Within r2SCAN meta-GGA, orthorhombic platinum(IV) fluoride [No. 43] is found to have a magnetic moment per formula unit of 0.00 μB.

orthorhombic GaPt6U [No. 65] was studied in r2SCAN meta-GGA (remark: the magnetic order is undecided), where its magnetic moment per formula unit equals 1.46 μB.

orthorhombic AlTeY2 [No. 63] was studied in r2SCAN+rVV10, where its magnetic moment per formula unit equals 0.00 μB.

Within r2SCAN meta-GGA, tetragonal Be2Os3Pt2Tc [No. 99] is found to have a magnetic moment per formula unit of 0.00 μB.

orthorhombic OSTe [No. 61] was studied in r2SCAN+rVV10, where its magnetic moment per formula unit equals 0.00 μB.

orthorhombic lutetium cobalt oxide [No. 63] was studied in r2SCAN+U, where its magnetic moment per formula unit equals 0.00 μB.

Within r2SCAN meta-GGA, cubic MgPd2Ti [No. 225] is found to have a magnetic moment per formula unit of 0.00 μB.

TaPtTe5 [Pmma] was studied in r2SCAN+D4, where its magnetic moment per formula unit equals 0.00 μB.

Within SCAN, rhombohedral Fe3SSe3 [No. 166] (remark: another spin order may be lower) is found to have a magnetic moment per formula unit of 8.47 μB.

Within HSE06 hybrid DFT, Mo3Co4Sn2 [P-3m1] (remark: another spin order may be lower) is found to have a magnetic moment per formula unit of 7.66 μB.

Within r2SCAN meta-GGA, orthorhombic HfNb2Re [No. 71] is found to have a magnetic moment per formula unit of 0.00 μB.

rhombohedral bismuth iron oxide [No. 161] was studied in HSE06 hybrid DFT (remark: not the ground state), where its magnetic moment per formula unit equals 5.00 μB.

tetragonal FePdPtV [No. 119] was studied in LDA (VWN) (remark: doubtful), where its magnetic moment per formula unit equals 1.50 μB.

cubic O7Sc2Ti2 [No. 227] was studied in r2SCAN+D4, where its magnetic moment per formula unit equals 0.00 μB.

Within r2SCAN meta-GGA, hexagonal B5NiTa3 [No. 190] is found to have a magnetic moment per formula unit of 0.00 μB.

Within r2SCAN meta-GGA, orthorhombic Be3Cu2Zr [No. 65] is found to have a magnetic moment per formula unit of 0.00 μB.